DFT results

At the r²SCAN+rVV10 level, In4CdI6 [P4/mnc] shows a magnetic moment of 0.00 μB per formula unit.
At the r²SCAN+rVV10 level, CsSiBr3 [P21/m] shows a magnetic moment per formula unit of 0.00 μB.
At the r²SCAN+rVV10 level, SnBiTe [P-3m1] shows a net moment of 0.00 μB/formula unit.
At the r²SCAN+rVV10 level, In2PbNaBr6 [R3] shows a magnetic moment per formula unit of 0.00 μB.
According to r²SCAN+U, CuO [P21/c] has a net magnetic moment of 0.00 μB per formula unit.
At the GGA-PBEsol level, AlScSi [Cmcm] shows a total magnetic moment of 0.00 μB/formula unit.
According to GGA-PBE, ZrCu [Pm-3m] has a total magnetization of 0.00 μB per formula unit.
At the GGA-PBEsol level, NiPt2Fe3 [P4/mmm] (remark: not the ground state) shows a net magnetic moment of 10.02 μB/formula unit.
According to r²SCAN, Na2RbB3O6 [C2/c] has a magnetic moment per formula unit of 0.00 μB.
At the r²SCAN+U+rVV10 level, Mn2KRb3Cl9 [P-3m1] shows a magnetic moment of 9.0 μB per formula unit.
At the optB86b-vdW level, NiIn2S4 [C2/m] shows a total magnetic moment of 0.00 μB/formula unit.
According to r²SCAN+rVV10, Sn9PbO20 [Cmmm] has a net moment per formula unit of 0.00 μB.
According to r²SCAN, AlCu3K3F12 [R-3m] has a magnetic moment of 0.00 μB/formula unit.
According to r²SCAN, IrThY2 [Pnma] (remark: the magnetic order is undecided) has a net magnetic moment of 0.47 μB per formula unit.
According to r²SCAN, PdIr3La6 [P21/m] has a net magnetic moment of 0.00 μB/formula unit.
At the r²SCANh level, WAl7Ag8O16 [P-3m1] (remark: the magnetic order is undecided) shows a total magnetic moment of 2.98 μB per formula unit.
According to r²SCAN+rVV10, AuLiK2O2 [P4/mmm] has a total spin moment of 0.00 μB/formula unit.
According to MS-B86bl, Pb4MnNi3La2 [P-4m2] (remark: not the ground state) has a net magnetic moment of 4.22 μB per formula unit.
According to r²SCAN, CdY2O2Br4 [P21/m] has a net magnetic moment of 0.00 μB per formula unit.
At the r²SCAN level, IrB [P-6m2] shows a magnetic moment of 0.00 μB/formula unit.
At the r²SCAN+D4 level, YGeTe3 [R-3] shows a total magnetic moment of 0.00 μB per formula unit.
According to r²SCAN, double perovskite TaSmSr2O6 (remark: 4f moments left out) has a magnetic moment per formula unit of 0.00 μB.
At the optB86b-vdW level, Zr4ICl3 [Pm] shows a net magnetic moment per f.u. of 0.00 Bohr magnetons.
At the r²SCAN+U level, WVTlCl6 [P3m1] shows a magnetic moment per formula unit of 0.00 μB.
According to r²SCAN+rVV10, AgSmTe2 [P3m1] (remark: 4f moments left out) has a total magnetic moment of 0.00 μB per formula unit.
At the DFT-LDA level, TiZr4Te4 [I4/m] shows a total magnetic moment of 0.00 μB per formula unit.
At the r²SCAN+rVV10 level, ThSrAs2 [Fd-3m] shows a total magnetic moment of 0.00 μB/formula unit.
According to DFT-LDA, PtCr2WC [P4/mmm] has a total magnetic moment of 0.00 μB/formula unit.
At the r²SCAN level, RuFe3Sr2Si4 [P1] shows a total magnetization of 0.00 μB per formula unit.
According to BLYP, MnHI [P63/mmc] (remark: another spin order may be lower) has a net magnetic moment of 4.91 μB per formula unit.
According to r²SCAN+U, NaAgCu2O4 [P2/m] has a total magnetic moment of 1.1 μB/formula unit.
At the TASK level, Ag8V [I4/mmm] (remark: another spin order may be lower) shows a total magnetization of 4.10 μB per formula unit.